{"formula": "Sc-Mg-Pd compound Sc3Mg3Pd2", "sg": "#189", "xc": "r²SCAN", "Sc-site V_zz [×10²¹ V/m²]": 3.17, "asymmetry parameter of the electric field gradient at Sc": 0.55, "magnitude of the Sc quadrupole coupling constant [MHz]": 16.8, "highest Sc NQR frequency [MHz]": 3.50, "Mg-site V_zz [×10²¹ V/m²]": -1.55, "asymmetry parameter of the electric field gradient at Mg": 0.70}
{"formula": "Sr2Mo2O5N", "sg": "#47", "xc": "r2SCAN+U", "Sr-site V_zz [×10²¹ V/m²]": -0.91, "asymmetry parameter of the electric field gradient at Sr": 0.54, "magnitude of the Sr quadrupole coupling constant [MHz]": 6.74, "highest Sr NQR frequency [MHz]": 1.10, "N-site V_zz [×10²¹ V/m²]": -3.94, "asymmetry parameter of the electric field gradient at N": 0.06}
{"formula": "cobalt iridium silicide (CoIrSi)", "sg": "#129", "xc": "r²SCAN", "Co-site V_zz [×10²¹ V/m²]": 6.46, "asymmetry parameter of the electric field gradient at Co": 0.00, "magnitude of the Co quadrupole coupling constant [MHz]": 65.6, "highest Co NQR frequency [MHz]": 14.1, "Si-site V_zz [×10²¹ V/m²]": -2.14, "asymmetry parameter of the electric field gradient at Si": 0.00}
{"formula": "FrAsS3", "sg": "#71", "xc": "r2SCAN+rVV10", "Fr-site V_zz [×10²¹ V/m²]": 12.8, "asymmetry parameter of the electric field gradient at Fr": 0.61, "As-site V_zz [×10²¹ V/m²]": -11.7, "asymmetry parameter of the electric field gradient at As": 0.52, "magnitude of the As quadrupole coupling constant [MHz]": 87.7, "highest As NQR frequency [MHz]": 45.8}